[vdW-DF-C09] NiPd7 [Fm-3m] (remark: doubtful: the run may have ended in a false, metastable or unconverged electronic or spin state): cell volume = 452.2 Å³, number of formula units Z = 4
[r2SCAN+rVV10] Mo5P3 [Amm2]: cell volume = 235.2 Å³, number of atoms in the cell = 16
[HSE12s] SnRu2Er [I4/mmm]: cell volume (Z = 2) = 138.4 Å³
[DFT-PBE] Cd5S4Se [R3m]: cell volume (hexagonal axes) = 806.5 Å³, number of formula units Z = 3
[MACE-MPA-0 (machine-learned potential)] TiO2 [Pnma] (remark: doubtful): cell volume (12 atoms) = 207.3 Å³
[DFT-r2SCAN] CdAgCuGeSe2Te2 [P1]: cell volume (Z = 1) = 219.2 Å³
[DFT-r2SCAN] AlMoGe [F222]: cell volume (Z = 8) = 360.0 Å³
[DFT-r2SCAN] ZnRu3Zr8 [P4/mmm]: cell volume (12 atoms) = 233.0 Å³, volume per atom = 19.42 Å³
[DFT-PBEsol] Cu3PS2Se2 [Fmm2]: cell volume = 585.0 Å³, number of atoms in the cell = 32, volume per atom = 18.28 Å³
[r2SCAN+rVV10] GdCuCd7Zn7Te8Se8 [Cm]: cell volume = 1798 Å³, number of formula units Z = 2, volume per atom = 28.09 Å³
[DFT-r2SCAN] CdBaOTe [P6_3mc]: cell volume = 227.7 Å³, number of atoms in the cell = 8
[DFT-r2SCAN] cubic V2HfO7 [Pa-3]: cell volume = 698.8 Å³, number of formula units Z = 4
[DFT-PBEsol] PtMo2Ti3 [P4/mmm]: cell volume = 91.65 Å³, number of atoms in the cell = 6, volume per atom = 15.28 Å³
[DFT-PBEsol] NbTi2N3 [Immm]: cell volume (Z = 2) = 116.6 Å³, volume per atom = 9.719 Å³
[DFT-r2SCAN] ZnBaF4 [Cmc2_1]: cell volume (Z = 4) = 355.4 Å³
[DFT-PBEsol] In2Al2N3Sb [C2]: cell volume = 257.0 Å³, number of formula units Z = 2
[DFT-PBEsol] Ga3P2As [Cc]: cell volume (24 atoms) = 501.6 Å³
[r2SCAN+rVV10] Ga2LuKS5 [P-4m2]: cell volume (Z = 1) = 201.2 Å³
[PET-OMAD-S (machine-learned potential)] InSc6YN8 [Cmmm]: cell volume = 375.3 Å³, number of atoms in the cell = 32
[r2SCANh] PbS2O7 [C2/c]: cell volume = 664.4 Å³, number of atoms in the cell = 40
[vdW-DF-cx] ZrSiO4 [I41/amd]: cell volume = 263.3 Å³, number of formula units Z = 4
[DFT-r2SCAN] BaAl2ZrO6 [C2/c]: cell volume (Z = 8) = 1131 Å³
[r2SCAN+rVV10] Ag9Ba [Cmmm]: cell volume = 405.0 Å³, number of formula units Z = 2, volume per atom = 20.25 Å³
[PET-OMAD-S+D3(BJ) (machine-learned potential)] KCsS [P4/nmm]: cell volume (Z = 2) = 193.6 Å³